{"formula": "Ba₃EuPa₂O₉", "sg": "#5", "case": "151Eu Mössbauer parameters", "xc": "r²SCAN", "isomer shift against EuF3 (Eu) [mm/s]": -9.0, "quadrupole coupling (Eu) [mm/s]": -9.39, "field gradient Vzz (Eu) [×10²¹ V/m²]": -7.47, "field gradient's asymmetry (Eu)": 0.83}
{"formula": "EuNiGe", "sg": "#14", "case": "151Eu Mössbauer parameters", "xc": "r²SCAN", "isomer shift against EuF3 (Eu) [mm/s]": -7.6, "quadrupole coupling (Eu) [mm/s]": -4.20, "field gradient Vzz (Eu) [×10²¹ V/m²]": -3.34, "field gradient's asymmetry (Eu)": 0.16}